First-principles data

yttrium oxyborate (Y3BO6) in Cmc2_1, no. 36 by r2SCAN meta-GGA -> shear modulus 71.1 GPa, Young's modulus 184 GPa, Poisson ratio 0.29, density 5.10 g/cm³, hydrostatic bulk modulus 146 GPa, universal anisotropy index 0.27
brownmillerite Sr2In2O5, (0 1 0) facet by r2SCAN meta-GGA (remark: with the H2O and NH3 split) -> adsorption energy of H2O on a metal or metalloid ion less that of NH3 -0.74 eV
Mg3InSn2 in C2/c, no. 15 by r2SCAN meta-GGA -> formation energy -0.07 eV/atom
Sr2PdPt in P2_1/m, no. 11 by r2SCAN meta-GGA -> reflectance (450 nm) 43 %, reflectance (550 nm) 40 %, reflectance (633 nm) 45 %, reflectance (650 nm) 45 %